First-principles data

1. O5 W1 Zn2 (P21/c): r2SCAN formation energy -1.93 eV per atom